When DyTaO$_{4}$ (dysprosium tantalate) in P2/c, No. 13 is calculated with r2SCAN, the unit-cell volume is 146.4 Å³ and the number of formula units Z is 2. We ran r2SCAN on Y3InIr4O14 in R-3m and found that its cell volume (hexagonal axes, 66 atoms) is 776.0 Å³ and its volume per atom is 11.76 Å³. We ran SevenNet-0 (machine-learned potential) on TiIrCo in P6$_{3}$/mmc, No. 194 and found that its cell volume (6 atoms) is 78.86 Å³ and its volume per atom is 13.14 Å³. When Fe$_{3}$GaN in Pm$\bar{3}$m, No. 221 is calculated with PBE (remark: doubtful), the cell volume is 51.44 Å³, the number of formula units Z is 1 and the volume per atom is 10.29 Å³. We ran HISS on AuCuIn$_{2}$ in P$\bar{6}$m2, No. 187 and found that its volume of the unit cell (4 atoms) is 77.47 Å³. When Ca8Pd2Au3 in Cmmm is calculated with r2SCAN, the volume of the conventional unit cell is 721.0 Å³ and the number of atoms in the cell is 26. When the calcium mercury iodide CaHgI₃ in #161 is calculated with PET-MAD-S 1.6 (machine-learned potential), the unit-cell volume (hexagonal axes, Z = 6) is 1212 Å³. When MgTi3Co4 in R-3m is calculated with PBEsol, the unit cell volume (hexagonal axes, 24 atoms) is 305.3 Å³. When NaAuO$_{2}$ (sodium aurate) in C2/m, No. 12 is calculated with PBE, the unit cell volume (8 atoms) is 113.3 Å³. When ZnMg in R-3m is calculated with MACE-MPA-0 (machine-learned potential), the unit-cell volume (hexagonal axes) is 229.3 Å³ and the number of formula units Z is 6. When CsLaO2 in P63/mmc is calculated with MACE-MPA-0 (machine-learned potential), the unit-cell volume is 173.2 Å³, the number of atoms in the cell is 8 and the volume per atom is 21.65 Å³. When SrNi12B6 in R-3m is calculated with r2SCAN, the conventional cell volume (hexagonal axes) is 578.0 Å³ and the number of formula units Z is 3. We ran PBEsol on Cd4HgSSe4 in R3m and found that its unit cell volume (hexagonal axes, 30 atoms) is 830.3 Å³ and its volume per atom is 27.68 Å³. We ran r2SCAN on ThPtGe in P6$_{3}$mc, No. 186 and found that its conventional cell volume is 131.1 Å³ and its number of atoms in the cell is 6. When Pb2ScNbO6 in R3m is calculated with r2SCAN+rVV10, the unit cell volume (hexagonal axes, Z = 3) is 408.0 Å³. We ran r2SCAN on TaW3Mo2 in Amm2 and found that its unit-cell volume (12 atoms) is 194.1 Å³ and its volume per atom is 16.17 Å³. We ran RPBE on cubic SrSnO3 in Pm-3m and found that its unit cell volume (5 atoms) is 72.56 Å³ and its volume per atom is 14.51 Å³. We ran AM05 on ordered PdNiGe$_{0.5}$Si$_{1.5}$ in Pm, No. 6 and found that its unit-cell volume is 107.8 Å³ and its number of atoms in the cell is 8. When Sc$_{2}$SiS in R$\bar{3}$m, No. 166 is calculated with r2SCAN+rVV10, the conventional cell volume (hexagonal axes) is 228.3 Å³ and the number of formula units Z is 3. We ran MACE-MPA-0 (machine-learned potential) on rhombohedral BiAlO3 in R3c and found that its cell volume V (hexagonal axes, 30 atoms) is 348.5 Å³. When 2H delafossite copper aluminum oxide is calculated with PBE, the cell volume is 82.20 Å³, the number of atoms in the cell is 8 and the volume per atom is 10.27 Å³. When PmI3 in P63/mmc is calculated with r2SCAN+D4, the volume of the conventional unit cell is 412.7 Å³ and the number of formula units Z is 2. We ran HSE06 on HfZrMoNi in P4mm and found that its unit cell volume (4 atoms) is 69.13 Å³. We ran r2SCAN on CrOCl (chromium(III) oxychloride) in Pmmn, No. 59 and found that its cell volume V is 98.88 Å³ and its number of formula units Z is 2.